MgPb3Se4 (Pm-3m) by PBEsol (remark: doubtful: the cell and its end members may not have kept one structure) → energy of mixing from PbSe and MgSe in the Fm-3m structure 79.01 meV/atom